DFT results

When MoPt3Zn2 (No. 123) is calculated with r2SCAN+D3(BJ)-ATM, the unit-cell volume (6 atoms) is 86.51 Å³. We ran LDA on PtPdNi2Si4 (No. 6) and found that its unit-cell volume (Z = 1) is 104.5 Å³. We ran LDA on Ga2Al3BN6 (P3m1) and found that its unit-cell volume is 117.6 Å³ and its number of formula units Z is 1. When Sc3Mg6ReAg8Sn9 (Imm2) is calculated with r2SCAN, the unit-cell volume (Z = 2) is 1226 Å³. We ran r2SCAN+rVV10 on RbAuCl4 (No. 15) and found that its unit-cell volume is 674.6 Å³, its number of atoms in the cell is 24 and its volume per atom is 28.11 Å³. We ran PBEsol on HfTi2SiO8 (No. 10) and found that its unit-cell volume (12 atoms) is 122.5 Å³. When GaB2NP2 (No. 156) is calculated with LDA, the unit-cell volume (Z = 1) is 69.40 Å³ and the volume per atom is 11.57 Å³. When CdHgIn2Al2O8 (No. 6) is calculated with PBE, the unit-cell volume is 179.6 Å³, the number of formula units Z is 1 and the volume per atom is 12.83 Å³.